DFT results

Crystal; Symmetry; System; Method; Remark; Result
HfPd₉Sn₂; P4/mmm; -; r2SCAN meta-GGA; -; "permittivity at 633 nm (ε1) -0.78; permittivity at 633 nm (ε2) 30"
(010) Cu₂MgSiS₄ surface; Pmn2₁; -; the study of adsorption in HSE06 (starting from r2SCAN's structures); -; "adsorption energy of O by HSE06 1.92 eV; adsorption energy of S by HSE06 1.39 eV; adsorption energy of O less that of S by HSE06 0.54 eV"
Cu2Ni2O5; C2/m; -; r2SCAN+U; -; volume 9.7 Å³/atom
amorphous tin gallium tungsten oxide (Ga/(Sn+Ga+W) = 0.3, W/(Sn+Ga+W) = 0.12); -; -; r2SCAN+rVV10; "a learned potential made the glass; this method failed its lab check; its conductivities tend to be low"; "Allen-Feldman thermal conductivity at 300 K 0.774 W/(m K); thermal diffusivity at 300 K 0.316 mm²/s"
(211) germanium difluoride surface; Pnma; a half-occupied layer of F termination above F, a half-occupied layer of Ge, a half-occupied layer of F and F, from the bulk band edges; r2SCAN+rVV10; -; surface electron affinity 3.23 eV
Sc₂ZrN₃; Immm; -; HSE12s; -; "density of states within about 0.2 eV of the Fermi level 0.158 states/eV per atom; shear modulus (Hill average) 187.2 GPa; Young's modulus (Hill average) 447.3 GPa; Poisson's ratio (Hill average) 0.195; longitudinal speed of sound in a polycrystal 9.547 km/s; transverse speed of sound in a polycrystal 5.879 km/s"
BaTaO₃; Pm3̄m; -; r2SCAN meta-GGA; -; "interband ε2 (3 eV) 0.22; interband ε2 (5 eV) 1.1"
Al₇C₃N₃; P6₃mc; calculated at 300 K; r2SCAN meta-GGA; -; "lattice thermal conductivity 41 W/(m K); isotopically pure lattice thermal conductivity 41 W/(m K); lattice thermal conductivity in 100 nm grains 23 W/(m K); lattice thermal diffusivity 17 mm²/s; isochoric heat capacity 2.41 MJ/(m³ K); heat capacity weighted anharmonic linewidth percent of frequency 0.61"
Ag₄Li₂InGa; P4/mmm; -; PET-OMat-S (machine-learned potential); without LO-TO splitting; highest zone-center phonon 317 cm-1
ZrV₅O₃; P31m; lattice parameters set to ZrAg₅O₃ values; r2SCAN meta-GGA; -; "density of states within about 0.2 eV of the Fermi level 0.487 states/eV per atom; spin polarisation near the Fermi level 22.50 %; largest spin moment on one atom 2.029 μB"
CuCoMn4S8; F-43m; -; r2SCAN meta-GGA; -; bulk modulus 80 GPa
TiFe₆Al₆; Immm; -; r2SCAN meta-GGA; -; volume 13.4 Å³/atom
FeAsTe; P2₁2₁2; -; r2SCAN meta-GGA; -; magnetic moment 0.00 μB/atom
La₄SnAs₂; I4̄2d; -; r2SCAN+rVV10; -; site moments (La) 0.05 μB
Pb₃STe₂; P3m1; -; DFT (PBEsol); -; "density 6.535 g/cm³; mean distance to the nearest neighbour 2.998 Å; lattice constant a 5.329 Å; lattice constant c 18.78 Å; mean distance from the Pb site to its 4 nearest neighbours 3.065 Å"
V₆ZnAl; Amm2; -; r2SCAN meta-GGA; -; "elastic constant (C11) 260 GPa; elastic constant (C12) 123 GPa; elastic constant (C13) 42.1 GPa; elastic constant (C22) 170 GPa; elastic constant (C23) 99.8 GPa; elastic constant (C33) 269 GPa"
SnTa2O6; C2/c; -; r2SCAN meta-GGA; without LO-TO splitting; highest zone-center phonon 918 cm-1
Na2Ag3Br5; C2/m; -; GW (G₀W₀@r2SCAN); -; computed smallest direct gap 3.290 eV
ScNiRhSi₃; I4/mmm; -; r2SCAN meta-GGA; -; bulk modulus 160 GPa
indium arsenate; I4₁/a; -; r2SCAN meta-GGA; -; "energy above hull 22 meV/atom; cohesive energy 4.35 eV/atom; density 6.45 g/cm³"
Gd₃Sn₇; Cmmm; -; r2SCAN meta-GGA; -; "reflectance (450 nm) 62 %; reflectance (550 nm) 61 %; reflectance (633 nm) 63 %; reflectance (650 nm) 63 %"
Ca₆Fe₂O; Fm3̄m; -; DFT (PBEsol); -; "density of states within about 0.2 eV of the Fermi level 1.937 states/eV per atom; spin polarisation near the Fermi level -67.31 %; shear modulus (Hill average) 14.45 GPa; Young's modulus (Hill average) 37.94 GPa; elastic constant C11 43.09 GPa; elastic constant C12 29.09 GPa"
Sc₂ZrCuO; P4/mmm; -; r2SCAN meta-GGA; -; "field gradient Vzz (Sc) 2.20 ×10²¹ V/m²; field gradient's asymmetry (Sc) 0.75; quadrupole coupling size (Sc) 11.7 MHz; highest NQR line (Sc) 2.36 MHz; field gradient Vzz (Zr) -2.23 ×10²¹ V/m²; field gradient's asymmetry (Zr) 0.00"
RbTbTe₄; P4/nbm; -; r2SCAN+rVV10; 4f levels left out; "energy above hull 0.0 meV/atom; density 5.96 g/cm³; formation energy with spin-orbit coupling -1.107 eV/atom"
ZrRhBi; F4̄3m; -; r2SCAN meta-GGA; -; bulk modulus 134 GPa
Ir2PdZn3; Cmmm; -; SevenNet-0 (machine-learned potential); -; volume 14.2 Å³/atom
MnFe15; Pm-3m; -; r2SCAN meta-GGA; -; "mean phonon frequency (Mn) 203 cm-1; mean phonon frequency (Fe) 220 cm-1"
CaIrSn2; Cmcm; (100) surface, ending in CaIrSn2 over CaIrSn2; r2SCAN meta-GGA; -; tensile surface stress averaged over directions 1.8 N/m
DyFe₂Ge₂; I4/mmm; -; r2SCAN meta-GGA; -; "permittivity at 633 nm (ε1) -0.82; permittivity at 633 nm (ε2) 16"
Ca5Ga2As6; Pbam; Se on As's site, site 4h at 0.16 0.1 0.5, in the growth that favours it most; r2SCAN with HSE06 band edges; -; formation energy with Fermi level in mid gap 0.94 eV
MnRh₃Al₂; P4/mmm; -; r2SCAN meta-GGA; -; largest spin moment within a sphere 3.98 μB
hexagonal indium nitride; -; -1.6% axial strain in the [112̄0] direction; vdW-DF2; -; lowest optical phonon at the zone centre (negative if imaginary) 81.95 cm⁻¹